Calculated properties

Within DFT (PBE), fluorite-type PtGa2 (Fm-3m) is found to have a unit cell volume (Z = 4) of 217.0 Å³.
Within r2SCAN+U+rVV10, Mn5Br12 (P1) is found to have a unit cell volume (Z = 1) of 466.8 Å³ and a volume per atom of 27.46 Å³.